- orthorhombic gadolinium orthoaluminate (GdAlO3) (No. 62): r2SCAN+U ΔSCF, scaled to measurement (remark: in a strongly distorted host) estimated position of the lowest-energy 4f–5d absorption of trivalent cerium 3.38 eV
- rhombohedral AcBr2F (No. 160): r2SCAN+rVV10 density of states effective mass for electrons 0.80 m_0, N_c at 300 K 1.8e+19 cm⁻³, energy difference between the first and second conduction bands 1.52 eV, effective mass of a hole (m*_h) 1.1 m_0, density-of-states mass m_d* for holes 1.4 m_0, N_V (300 K) 4.1e+19 cm⁻³
- La2Ir4ZnSb3 (P-4m2): r2SCAN mean atoms-in-molecules (AIM) basin volume for La 21.4 Å³, mean atoms-in-molecules (AIM) basin volume for Ir 23.4 Å³, mean atoms-in-molecules (AIM) basin volume for Zn 13.4 Å³, mean atoms-in-molecules (AIM) basin volume for Sb 19.8 Å³
- Mn5Co6Ga (Immm): r2SCAN density 8.45 g/cm^3, energy relative to the most stable decomposition products 51 meV/atom, cohesive energy 4.09 eV per atom, density of states at the Fermi energy 0.56 per eV per atom
- tetragonal ThCoNiGa2 (No. 129): r2SCAN maximum on-site magnetic moment 1.07 Bohr magnetons, saturation magnetization 0.00 T, spin polarization ratio at the Fermi energy (absolute value) 0.00 %, E(lowest non-FM order) − E(FM) -44 meV per magnetic atom
- monoclinic GaAlSnO5 (No. 8): r2SCAN average volume per atom 12.5 Å³ per atom
- CuIn3N2S2 (P-4m2): HSE12s average volume per atom 18.1 Å³ per atom
- hexagonal Sc3Ru2RhAl3 (No. 189): r2SCAN perceptual lightness L* 83, CIELAB a* 0.00, b* coordinate in CIELAB colour space 2, chroma in the CIE L*a*b* colour space 2